First-principles data

Compound & Symmetry & Case & Theory & Remark & Result \\
\hline
C$_{12}$H$_{16}$S$_{2}$ & Pc & - & r2SCAN+rVV10 & - & mean Bader basin volume (C) 9.9 Å³; mean Bader basin volume (H) 6.4 Å³; mean Bader basin volume (S) 25.3 Å³ \\
MgCo2V2O8 & C2/m & at 600 K & r2SCAN+U & - & cubic forces at classical thermal displacements percent of harmonic 21; four phonon percent of heat carrying phonons scattering 9; tunnelling percent of conductivity 16 \\
AuCuV$_{2}$ & P4mm & - & r2SCAN & - & bulk modulus 144 GPa \\
RbNaZn2P2 & P-3m1 & Zn on Na's site, in the growth that favours it most & r2SCAN with HSE06 band edges & - & formation energy with Fermi level at valence band top (charge +1) 0.64 eV; formation energy with Fermi level at valence band top (charge -1) 2.77 eV \\
ZrScB$_{24}$ & R-3m & - & r2SCAN & - & bulk modulus 232 GPa \\
ordered SrS$_{0.5}$Se$_{0.5}$ & R-3m & - & GLLB-SC & - & calculated smallest direct gap 5.073 eV \\
Cu$_{2}$MgGeSe$_{4}$ & I-42m & +3% uniaxial strain along [001] & HSE06 & - & volume 23.0 Å³/atom \\
ordered Hf$_{0.5}$Zr$_{0.5}$B$_{2}$ & P6/mmm & -2% biaxial strain in the (10-10) plane & r2SCAN+D3(BJ)-ATM & - & density of states within about 0.2 eV of the Fermi level 0.096 states/eV per atom; energy relative to the unstrained cell 16.55 meV/atom; mean in-plane stress, positive in tension -13.76 GPa \\
Rb2Cu2TiS4 & P42/mcm & S vacancy & r2SCAN with HSE06 band edges & further charges may be stable & transition level above valence band (+1/0) 1.64 eV; transition level below conduction band (+1/0) 1.00 eV \\
NaLiBe2P2 & P-3m1 & - & r2SCAN & - & calculated smallest direct gap 2.453 eV \\
PtBa$_{2}$Si & P2$_{1}$/m & - & r2SCAN & - & mean interband ε2 from 800 to 2500 nm 16 \\
TaBiSr$_{2}$O$_{6}$ & Fm-3m & - & PBEsol & - & lowest optical phonon at the zone centre (negative if imaginary) -206.2 cm⁻¹ \\